HSE run on CsVWO6 (Cc) finished: ΔH_f = -2.28 eV atom⁻¹
optB88-vdW run on AuRhS2 (R-3m) finished: ΔH_f = -0.56 eV atom⁻¹
HSE run on Ta2WVSe8 (P3m1) (remark: doubtful: it includes the strain energy of another functional's geometry) finished: ΔH_f = -0.83 eV atom⁻¹
PET-OMat-S (machine-learned potential) run on ordered Mg0.25Cd0.75S (P3m1) finished: ΔH_f = -0.84 eV atom⁻¹
HSE run on Fe3GaAl2 (P4/mmm) (remark: doubtful: it includes the strain energy of another functional's geometry) finished: ΔH_f = 0.10 eV atom⁻¹
LDA run on Cs2CaTe2 (Ibam) finished: ΔH_f = -1.28 eV atom⁻¹
SevenNet-l3i5 (machine-learned potential) run on PdAuO2 (P63/mmc) finished: ΔH_f = 0.03 eV atom⁻¹
r²SCAN run on Y2OS2 (P21/c) finished: ΔH_f = -2.96 eV atom⁻¹
r²SCAN run on Ti5Co4Ag (P4/mmm) finished: ΔH_f = -0.29 eV atom⁻¹
HSE run on Hf5Zn3 (P4/mmm) (remark: doubtful: it includes the strain energy of another functional's geometry) finished: ΔH_f = -0.19 eV atom⁻¹
r2SCAN+rVV10 run on Tl6WCl12 (R-3) finished: ΔH_f = -1.11 eV atom⁻¹
r2SCAN+U+rVV10 run on RbKMnI4 (P21/m) finished: ΔH_f = -1.33 eV atom⁻¹
GGA-PBEsol run on ordered KNaSe0.5Te0.5 (P4mm) finished: ΔH_f = -1.03 eV atom⁻¹
GGA-PBEsol run on Mn2Pd5Co (P3m1) finished: ΔH_f = 0.05 eV atom⁻¹
GGA-PBEsol run on HfCuAl (Immm) finished: ΔH_f = -0.31 eV atom⁻¹
r²SCAN run on ordered ZnS0.5Se0.25Te0.25 (P3m1) finished: ΔH_f = -0.79 eV atom⁻¹